{"formula": "C3P2Ti5", "sg": "No. 166", "case": "neutral Ti vacancy defect (site 1 of 3), 40-atom simulation cell", "xc": "HSE", "mean density of states in a window of roughly ±0.4 eV centred on EF [states/eV per atom]": 0.307}
{"formula": "F7LaRb3", "sg": "No. 8", "xc": "r²SCAN", "current spin polarisation P [%]": -100}
{"formula": "BiHf2SbSc2", "sg": "No. 107", "xc": "GGA-PBEsol", "remark": "without LO-TO splitting", "highest optical phonon frequency at Γ [cm^-1]": 216}
{"formula": "As2BIn4PSb2", "sg": "No. 8", "xc": "HSE", "calculated E_gap [eV]": 0.39}
{"formula": "CoCr4MnSe8", "sg": "No. 216", "xc": "GGA-PBEsol", "remark": "not the ground state", "net spin moment [μB/atom]": 1.28}
{"formula": "Cu2ZnSiSe2Te2", "sg": "C2", "xc": "GGA-PBEsol", "formation energy per atom [eV atom⁻¹]": -0.25}
{"formula": "CoInSn", "sg": "No. 125", "case": "SL with (m, n) = (2, 2)", "xc": "HISS", "calculated E_gap [eV]": 0.00}
{"formula": "S2Ta3", "sg": "No. 39", "xc": "r2SCAN with spin–orbit coupling", "remark": "The undoped crystal's own electrons and holes change the coefficient by 10 μV/K or more up to 10²⁰ per cm³ at 300 K, up to 10²⁰ at 600 K and up to 10²¹ at 900 K, and the second set's often at heavier doping and lower temperature too. Those values hang on the overlap, and on giving electrons and holes the same relaxation time. r2SCAN can close a real gap. HSE06 gives these bands no gap", "Seebeck coefficient α at 300 K without doping [μV K⁻¹]": 4, "Seebeck coefficient α at 600 K without doping [μV K⁻¹]": 7, "Seebeck coefficient α at 900 K without doping [μV K⁻¹]": 13}